Simulation summary

Within HSE06, as a correction to r2SCAN, the (010) surface plane of NbScO$_4$ (C2/c) is found to have a surface HSE06 electron affinity of 4.08 eV and a HSE06 depth of the valence band maximum below the vacuum level of 8.99 eV.